Calculated properties

- Y7Ir2S2 in Imm2: r2SCAN unscreened free-electron (Drude) plasma energy 1.44 eV, smallest eigenvalue of the unscreened plasma frequency tensor 0.74 eV, lowest bulk plasmon energy 14.97 eV, solar absorptance of an opaque sample 52 %, daylight transmission at 10 nm thickness 42 %, hyperbolic bandwidth 0.00 eV
- hexagonal Co3Mg2Si in P63/mmc: r2SCAN unscreened free-electron (Drude) plasma energy 2.41 eV, smallest eigenvalue of the unscreened plasma frequency tensor 2.34 eV, lowest bulk plasmon energy 17.32 eV, localized surface plasmon resonance quality factor −ε1/ε2 at 633 nm 0.26, solar absorptance of an opaque sample 40 %, daylight transmission at 10 nm thickness 23 %
- orthorhombic Al3Ga2Mg2 in Cmmm: r2SCAN unscreened free-electron (Drude) plasma energy 8.73 eV, smallest eigenvalue of the unscreened plasma frequency tensor 8.28 eV, lowest bulk plasmon energy 14.15 eV, localized surface plasmon resonance quality factor −ε1/ε2 at 633 nm 1.5, solar absorptance of an opaque sample 14 %, daylight transmission at 10 nm thickness 11 %
- rhombohedral Cu2PtSn4 in R-3m: r2SCAN unscreened free-electron (Drude) plasma energy 6.93 eV, smallest eigenvalue of the unscreened plasma frequency tensor 6.53 eV, lowest bulk plasmon energy 14.29 eV, localized surface plasmon resonance quality factor −ε1/ε2 at 633 nm 0.45, solar absorptance of an opaque sample 28 %, daylight transmission at 10 nm thickness 16 %
- Rh2ZnSn in Fm-3m: r2SCAN unscreened free-electron (Drude) plasma energy 5.10 eV, lowest bulk plasmon energy 18.33 eV, solar absorptance of an opaque sample 47 %, daylight transmission at 10 nm thickness 28 %, average imaginary part of the interband relative permittivity (800–2500 nm) 18
- Ca2NiSi3 in Fmmm: r2SCAN unscreened free-electron (Drude) plasma energy 3.34 eV, smallest eigenvalue of the unscreened plasma frequency tensor 2.14 eV, lowest bulk plasmon energy 14.14 eV, solar absorptance of an opaque sample 55 %, daylight transmission at 10 nm thickness 38 %, hyperbolic bandwidth 0.00 eV
- CoGa2Se4 in P-3m1: r2SCAN+rVV10 unscreened free-electron (Drude) plasma energy 1.48 eV, smallest eigenvalue of the unscreened plasma frequency tensor 0.44 eV, lowest bulk plasmon energy 18.14 eV, solar absorptance of an opaque sample 72 %, daylight transmission at 10 nm thickness 54 %, hyperbolic bandwidth 0.28 eV
- monoclinic Au2Ba3Si4 in C2/m: r2SCAN unscreened free-electron (Drude) plasma energy 3.00 eV, smallest eigenvalue of the unscreened plasma frequency tensor 1.46 eV, lowest bulk plasmon energy 11.20 eV, solar absorptance of an opaque sample 57 %, daylight transmission at 10 nm thickness 48 %, hyperbolic bandwidth 0.00 eV